Computed values

Fe2ZnGa3Ge2 (P21/c); r2SCAN; largest atomic moment: 0.59 μB; magnetisation: 0.09 T; size of the spin polarisation at Fermi level: 100 %; lead of parallel spins over the best other order: 16 meV per magnetic atom
NdMgGa(10-10) surface (P-62m), terminated by Mg over Ga; r2SCAN; work function: 3.74 eV
Zn(NO3)2 (R-3); r2SCAN; electronic permittivity: 2.75; ionic permittivity: 4.77; refractive index: 1.66; birefringence: 0.027; reflectance below the gap: 0.061; electronic polarisability: 8.92 Å³ per formula unit
KPN2 (Fd-3m); PET-MAD-S 1.6 (machine-learned potential) (remark: without LO-TO splitting); highest zone-center phonon frequency: 1324 cm-1